Simulation summary

C12H12GdNaO12 in #20 by r2SCAN+rVV10 => m*h,∥c 1.1 m₀
Fe3Rh2 in #123 by r2SCAN meta-GGA => Im ε_inter at ħω = 3 eV 21, Im ε_inter at ħω = 5 eV 6.4
Pd5InAs in P4/mmm by r2SCAN meta-GGA => mean atomic volume 16.2 A^3/atom
HfMoSi in Pnma, (001) surface, ending in Hf over Si by r2SCAN meta-GGA => isotropic surface stress f (tensile positive) 2.5 N/m
SrNi2Ga2 in #70 by PBEsol+DMFT => maximum long-time d-shell magnetic moment in the paramagnetic phase 0.055 Bohr magnetons, max. d-shell μ_inst 0.966 Bohr magnetons, quasiparticle mass renormalisation 1.168
Ti2TaNbC3 in #160, neutral missing tantalum atom, simulation box of 28 atoms by r2SCAN meta-GGA => mean outward NN displacement Δr around the defect 0.064 Å, largest displacement of a host atom 0.116 Å
interface between Nb (110) and V2C (110) by r2SCAN+rVV10 => interfacial work of separation 4.62 J/m^2, adhesion work (no more than twice the surface energy of the metal) 4.62 J/m^2, contact angle 30 °, interfacial separation 1.59 Å
Co2PtSe4 in #227 by r2SCAN meta-GGA => elastic shear modulus 30.8 GPa, E 85.0 GPa, Poisson coefficient 0.38, density 8.26 g/cm^3, hydrostatic bulk modulus 119 GPa, universal anisotropy index A^U 0.52
corundum (aluminum oxide), germanium incorporated on the aluminum sublattice adjacent to hafnium incorporated on the aluminum sublattice by HSE06 hybrid DFT => binding energy (energy cost of separating the pair) for (Ge(Al)-Hf(Al))^{2+} formed from Ge(Al)^{+} + Hf(Al)^{+} -0.38 eV, binding energy (energy cost of separating the pair) for (Ge(Al)-Hf(Al))^{0} formed from Ge(Al)^{-} + Hf(Al)^{+} 1.41 eV, binding energy (energy cost of separating the pair) for (Ge(Al)-Hf(Al))^{-} formed from Ge(Al)^{-} + Hf(Al)^{0} 1.42 eV, binding energy (energy cost of separating the pair) for (Ge(Al)-Hf(Al))^{2-} formed from Ge(Al)^{-} + Hf(Al)^{-} 1.94 eV
B2 PdIn, tin incorporated on the palladium sublattice, 1 of 16 replaced by HISS => density of states within about 0.4 eV of the Fermi energy 0.245 states/eV per atom
hexagonal lithium phosphide in #194, missing lithium atom, crystallographic site 4f, x/a = 1/3, y/b = 2/3, z/c = 0.58 by r2SCAN with HSE06 band edges => (-/0) CTL above the VBM 0.13 eV, (-/0) CTL below the CBM 1.17 eV
Y8PTe4Se3 in #166 by r2SCAN+rVV10 => Im ε_inter at ħω = 0.5 eV 61, Im ε_inter at ħω = 0.75 eV 24, Im ε_inter at ħω = 1 eV 13, Im ε_inter at ħω = 1.25 eV 11, Im ε_inter at ħω = 1.5 eV 15, Im ε_inter at ħω = 2 eV 7.0
Li2Fe5Si5O16 in #1 by r2SCAN+U (remark: the magnetic order is undecided) => maximum atomic magnetic moment μ_max 3.36 Bohr magnetons, saturation magnetisation μ_0M_s 0.13 T, E(lowest non-FM order) − E(FM) -15 meV per magnetic atom
NaAg3ZrSe4 in #215 by MACE-MPA-0+D3(BJ) (machine-learned potential) => longitudinal sound velocity vl (polycrystalline) 2.951 km s⁻¹, speed of sound (shear waves, polycrystal) 1.008 km s⁻¹, θD^el 113.9 K
PbI2/HfNCl bilayer by r2SCAN+rVV10 with HSE06 band edges (remark: this method failed a lab check: barrier for holes) => valence band discontinuity ΔEv (positive if higher in HfNCl) -0.695 eV
ScNiPdAl in F-43m by r2SCAN meta-GGA (remark: metallic, and in good metals electrons carry most of the heat) => bulk modulus divided by modulus of rigidity 2.80, longitudinal sound velocity vL 5.63 km s⁻¹, speed of sound (transverse waves) 2.77 km s⁻¹, average sound velocity 3.11 km s⁻¹, ΘD 377 K, minimum phonon thermal conductivity 1.0 W/m·K
Ca3B2N4 in #58, carbon incorporated on the nitrogen sublattice, Wyckoff position 4g (0.08, 0.75, 0), chemical potential limit giving the lowest defect formation energy by r2SCAN with HSE06 band edges => formation energy at the VBM for charge state +1 1.36 eV, formation energy at the VBM for charge state 0 1.99 eV, formation energy at the VBM for charge state -1 3.39 eV
V3Se4 in #12, single gallium impurity atom by r2SCAN meta-GGA (remark: it replaces V; with a chemical potential of -1.92 eV for the replaced atom) => E_sol relative to the pure solute element -0.45 eV
PdSn4 in Ccce, (110) surface, ending in Sn over Sn and Pd by r2SCAN meta-GGA => isotropic surface stress f (tensile positive) -0.1 N/m
Y3PtGa3Sn2 in P-62m by r2SCAN meta-GGA => maximum ρλ over the transport axes 20.9 ×10⁻¹⁶ Ω m²
Fe3OF5 in #6 by r2SCAN+U shifted to the HSE06 gap => refractive index in the long-wavelength limit 1.75, high-frequency dielectric constant ε∞ 3.07, n at 589 nm 1.83, optical anisotropy Δn in the long-wavelength limit 0.137, Δn(589 nm) 0.244, E_onset (direct absorption, α = 1/μm) 2.58 eV
Pm-3m SrTiO3(100) on P4mm BaTiO3(100) by r2SCAN+rVV10 => interfacial work of separation 2.97 J/m^2, shortest nearest-neighbor distance across the interface 1.92 Å, interface dipole potential step ΔV -2.80 eV
Fm-3m CoSi2(111) on R-3m MgAl2Se4(0001), fit 2 by r2SCAN+rVV10 => shortest nearest-neighbor distance across the interface 3.56 Å, interface dipole potential step ΔV 0.390 eV
germanium monosulfide in #87 by r2SCAN+rVV10 => E(VB) − E(VB−1) 0.13 eV